First-principles data

Formula & Space group & System & Functional & E_f (close antisite pair) [eV] \\
\hline
Ti6Ge5 & Ibam, no. 72 & Ge–Ti exchange defect, charge: 0 & r2SCAN & 3.64 \\